DFT results

When Co₄Ni₃Pd (P-6m2, #187) is calculated with LDA (remark: doubtful: it includes the strain energy of another functional's geometry), the ΔH_f is 0.06 eV per atom.